## RbCaAs (P4/nmm), at 300 K
r2SCAN+rVV10 results
phonon thermal conductivity along the a axis: 2.2 W m-1 K-1
LTC along the b-axis: 2.2 W m-1 K-1
κ_lat (c axis): 1.1 W m-1 K-1

## La2YScSe6 (P21/c), at 300 K
r2SCAN+rVV10 results
phonon thermal conductivity along the a axis: 1.2 W m-1 K-1
LTC along the b-axis: 1.6 W m-1 K-1
κ_lat (c axis): 1.3 W m-1 K-1

## SrPtSbO6 (P312), 600 K
r²SCAN results
remark: metallic, and in good metals electrons carry most of the heat; the lattice part leaves out scattering by electrons, so may be too high
phonon thermal conductivity: 2.7 W m-1 K-1
lattice thermal conductivity κl in the absence of isotopic disorder: 2.7 W m-1 K-1
κL at 100 nm grain size: 2.2 W m-1 K-1
thermal diffusivity of the lattice: 1.0 mm²/s
constant-volume heat capacity: 2.67 MJ/(m³ K)
anharmonic linewidth/frequency (heat-capacity-weighted, %): 3.2

## V2O2(CN2) (P-3m1), 600 K
r²SCAN results
phonon thermal conductivity along the a axis: 4.8 W m-1 K-1
LTC along the b-axis: 4.8 W m-1 K-1
κ_lat (c axis): 4.3 W m-1 K-1

## copper niobate (Pbcn), 300 K
r²SCAN results
phonon thermal conductivity along the a axis: 3.5 W m-1 K-1
LTC along the b-axis: 5.5 W m-1 K-1
κ_lat (c axis): 5.0 W m-1 K-1

## K4CuAgAs2 (C2/m), at 300 K
r2SCAN+rVV10 results
phonon thermal conductivity along the a axis: 1.4 W m-1 K-1
LTC along the b-axis: 1.4 W m-1 K-1
κ_lat (c axis): 1.5 W m-1 K-1

## manganese phosphorus triselenide (R-3), 600 K
r2SCAN+rVV10 results
phonon thermal conductivity: 1.5 W m-1 K-1
lattice thermal conductivity κl in the absence of isotopic disorder: 1.5 W m-1 K-1
κL at 100 nm grain size: 1.3 W m-1 K-1
thermal diffusivity of the lattice: 0.89 mm²/s
constant-volume heat capacity: 1.73 MJ/(m³ K)
anharmonic linewidth/frequency (heat-capacity-weighted, %): 4.3

## MnScInS4 (Imma), 600 K
r²SCAN results
phonon thermal conductivity: 2.6 W m-1 K-1
lattice thermal conductivity κl in the absence of isotopic disorder: 2.6 W m-1 K-1
κL at 100 nm grain size: 1.7 W m-1 K-1
thermal diffusivity of the lattice: 1.4 mm²/s
constant-volume heat capacity: 1.86 MJ/(m³ K)
anharmonic linewidth/frequency (heat-capacity-weighted, %): 5.4